Compound & Space group & Functional & Bulk modulus [GPa] \\
\hline
KNaCo4As4 & P4/mmm & r2SCAN & 55 \\